When conduction-band electrons in trigonal Y3Ga5TiO14 (P321, #150) is calculated with HSE06 + SOC, the maximum PF/τ at 300 K is 11 ×10¹⁰ W/(m K² s), the maximum PF/τ at 600 K is 14 ×10¹⁰ W/(m K² s) and the maximum PF/τ at 900 K is 15 ×10¹⁰ W/(m K² s).

When p-type conduction in hexagonal Ca2NI (P6_3/mmc, #194) is calculated with r2SCAN + SOC, the maximum PF/τ at 600 K is 19 ×10¹⁰ W/(m K² s) and the maximum PF/τ at 900 K is 25 ×10¹⁰ W/(m K² s).

We ran HSE06 + SOC on holes in CdZnSeS (P3m1) and found that its maximum PF/τ at 300 K is 4.3 ×10¹⁰ W/(m K² s), its maximum PF/τ at 600 K is 16 ×10¹⁰ W/(m K² s) and its maximum PF/τ at 900 K is 31 ×10¹⁰ W/(m K² s).

We ran r2SCAN + SOC on electrons in Ba6ZrO8 (Fm-3m) and found that its maximum S²σ/τ at 300 K for abs(S) ≥ 100 μV/K is 6.1 ×10¹⁰ W/(m K² s).